Calculated properties

Crystal	Symmetry	Theory	Calculated blueshift of the absorption onset from the bandgap [eV]	Photon energy hν at the 10 per micron onset of direct absorption [eV]	Direct-transition absorption coefficient α(589 nm) [per μm]	Ideal PCE at 0.5 μm absorber thickness (direct transitions only) [%]
CsIn3	I-4m2, No. 119	r²SCAN shifted to the HSE06 gap	0.17	0.60	88	2.6